Formula  Space group  Functional  Bulk modulus B_0 [GPa]
Cu2CaS2  P-3m1  DFT-r2SCAN  83
Cu2Sn  P4/nmm  DFT-r2SCAN  105
Co3FeMn2Si6  C2/m  DFT-PBEsol  246
Ni9Sc5Si7  P-6  DFT-r2SCAN  154
KTa2S4  Pmmn  DFT-r2SCAN  55
Zn2AgF5  C2/m  DFT-r2SCAN  70
Sc4GeS2  Cmcm  DFT-r2SCAN  95
C12H11N3O2  P-1  r2SCAN+rVV10  13
YLa3O  Pm-3m  AM05  56
Sb2TeSe2  R-3m  r2SCAN+rVV10  34
Y3SbO7  Cmcm  DFT-r2SCAN  170
IrMoVTa  F-43m  DFT-r2SCAN  255